Computed values

Q: What does DFT-PBEsol give for Pt2RhRu3 (No. 156)?
A: The enthalpy of formation is 0.0 eV/atom.